r2SCAN run on VAcO3 (Pm-3m) finished: bulk modulus B = 193 GPa